r2SCAN run on orthorhombic intermetallic PdSn4 (Ccce) finished: volume of the conventional unit cell = 482.8 Å³, number of atoms in the cell = 20
r2SCAN run on orthorhombic intermetallic MgRuGa (Amm2) finished: cell volume V = 180.1 Å³, number of formula units Z = 4, volume per atom = 15.01 Å³
SevenNet-l3i5 (machine-learned potential) run on monoclinic Hf3SnO8 (hafnium tin oxide) (C2/m) finished: conventional cell volume = 305.0 Å³, number of formula units Z = 2, volume per atom = 12.71 Å³
GFN1-xTB (tight binding) run on zinc-blende boron arsenide finished: cell volume (8 atoms) = 104.5 Å³, volume per atom = 13.06 Å³